Calculated properties

Ba2Zn3Al5 (space group P-4m2, tetragonal) by r2SCAN -> real part of the dielectric function at 633 nm -3.3, imaginary permittivity ε″ at 633 nm 26
Ti4NbN5 (space group C2/m, monoclinic) by r2SCAN -> real part of the dielectric function at 633 nm -13, imaginary permittivity ε″ at 633 nm 3.5